Task: estimate the r2SCAN result for Sc2IrIn (space group P4/mmm).
Answer: volume-normalized absorption cross section of a small nanosphere in water (400–700 nm) 16 μm²/μm³ and volume-normalized absorption cross section of a small nanosphere in water (700–1350 nm) 4.9 μm²/μm³

Q: What does r²SCAN+rVV10 with HSE06 band edges give for the MoSSe monolayer (Se side down)/Sn(100) interface (remark: this method failed a lab check: a barrier's change between two contacts, against spectra)?
A: The φBn is 0.834 eV and the φBp is 1.11 eV.